{"formula": "Ba3AlB3O9", "sg": "R-3", "case": "substitutional Mg on the Al site, at (0, 0, 0), Wyckoff 3a", "xc": "r2SCAN with HSE06 band edges", "remark": "further charges may be stable", "unpaired electrons (charge 0)": 1, "unpaired electrons (charge -1)": 0.00}
{"formula": "Zn2HgTe3", "sg": "Cc", "case": "Zn self-interstitial", "xc": "r2SCAN+rVV10 with HSE06 band edges", "remark": "further charges may be stable", "unpaired electrons (charge +2)": 0.00, "unpaired electrons (charge +1)": 1, "unpaired electrons (charge 0)": 0.00}
{"formula": "barium zinc niobate", "sg": "P-3m1", "case": "substitutional W on the Nb site", "xc": "r2SCAN with HSE06 band edges", "remark": "further charges may be stable", "unpaired electrons (charge +1)": 0.00, "unpaired electrons (charge 0)": 1}
{"formula": "GaCu2BS4", "sg": "I-4", "case": "substitutional Cr on the Cu site, at (0, 0, 0), Wyckoff 2a", "xc": "r2SCAN with HSE06 band edges", "unpaired electrons (charge +2)": 3, "unpaired electrons (charge +1)": 4, "unpaired electrons (charge 0)": 5, "unpaired electrons (charge -1)": 4, "unpaired electrons (charge -2)": 3}
{"formula": "magnesium silver antimonide", "sg": "I-4c2", "case": "substitutional Cr on the Mg site", "xc": "r2SCAN with HSE06 band edges", "remark": "further charges may be stable", "unpaired electrons (charge 0)": 4}
{"formula": "Sr4SbAsO", "sg": "I4mm", "case": "substitutional C on the As site", "xc": "r2SCAN+rVV10 with HSE06 band edges", "unpaired electrons (charge +2)": 3, "unpaired electrons (charge +1)": 2, "unpaired electrons (charge 0)": 1, "unpaired electrons (charge -1)": 0.00}
{"formula": "Ba2GeTe2Se2", "sg": "P21/m", "case": "Sb on Ge's site", "xc": "r2SCAN+rVV10 with HSE06 band edges", "unpaired electrons (charge +1)": 0.00, "unpaired electrons (charge 0)": 1, "unpaired electrons (charge -1)": 0.00}
{"formula": "PNF2", "sg": "Cmc21", "case": "N-site vacancy", "xc": "r2SCAN+rVV10 with HSE06 band edges", "unpaired electrons (charge +1)": 0.00, "unpaired electrons (charge 0)": 1, "unpaired electrons (charge -1)": 0.00}
{"formula": "rutile titanium dioxide", "sg": "P42/mnm", "case": "N interstitial", "xc": "r2SCAN with HSE06 band edges", "unpaired electrons (charge +3)": 0.00, "unpaired electrons (charge +2)": 1, "unpaired electrons (charge +1)": 0.00, "unpaired electrons (charge -1)": 0.00, "unpaired electrons (charge -3)": 0.00}
{"formula": "MoCu2Se4", "sg": "P-42m", "case": "substitutional Br on the Se site", "xc": "r2SCAN+rVV10 with HSE06 band edges", "remark": "further charges may be stable", "unpaired electrons (charge +1)": 0.00, "unpaired electrons (charge 0)": 1}
{"formula": "CdMgTeSe", "sg": "R3m", "case": "substitutional In on the Cd site", "xc": "r2SCAN+rVV10 with HSE06 band edges", "unpaired electrons (charge +1)": 0.00, "unpaired electrons (charge 0)": 1, "unpaired electrons (charge -1)": 0.00}
{"formula": "BaGeTeO6", "sg": "P-6c2", "case": "substitutional N on the O site", "xc": "r2SCAN with HSE06 band edges", "unpaired electrons (charge +1)": 2, "unpaired electrons (charge 0)": 1, "unpaired electrons (charge -1)": 0.00}
{"formula": "1:2 ordered perovskite barium magnesium tantalate", "case": "substitutional La on the Ba site, at (0, 0, 0), Wyckoff 1a", "xc": "r2SCAN with HSE06 band edges", "remark": "further charges may be stable", "unpaired electrons (charge +1)": 0.00, "unpaired electrons (charge 0)": 1}
{"formula": "ZrSi2O6", "sg": "C2/c", "case": "substitutional Cl on the O site, 8f site, fractional coordinates 0.14, 0.26, 0.21", "xc": "r2SCAN with HSE06 band edges", "remark": "further charges may be stable", "unpaired electrons (charge +1)": 0.00, "unpaired electrons (charge 0)": 1, "unpaired electrons (charge -1)": 0.00}
{"formula": "K4Ru2OCl10", "sg": "I4/mmm", "case": "N on O's site", "xc": "r2SCAN+rVV10 with HSE06 band edges", "unpaired electrons (charge 0)": 1, "unpaired electrons (charge -1)": 0.00}
{"formula": "orthorhombic lanthanum scandate", "case": "substitutional Zr on the La site", "xc": "r2SCAN with HSE06 band edges", "unpaired electrons (charge +1)": 0.00, "unpaired electrons (charge 0)": 1}